Simulation summary

formula  case  theory  AMSET-calculated n-type mobility at 300 K along the axis with the second-highest mobility [cm²/(V s)]  POP share of the total electron scattering rate at 300 K (pure crystal) [%]  polar optical phonon scattering rate of electrons in the pure crystal at 300 K [per ps]  μ$_n$ from AMSET at 300 K and 10¹⁹ electrons/cm³ [cm²/(V s)]  electrical conductivity at an electron concentration of 10¹⁹ cm⁻³ and 300 K (AMSET) [S/cm]  peak n-type ZT at 300 K with an assumed lattice thermal conductivity
α-silver aluminate  temperature: 300, carriers: electrons, doping: 19  r2SCAN meta-GGA  36  78  37.5  46  73  0.13